In$_3$Au$_2$Co$_2$Sb$_3$ [P3m1, no. 156] was studied in HSE06 hybrid DFT, where its lowest optical phonon at the zone centre (negative if imaginary) equals 33.04 cm⁻¹.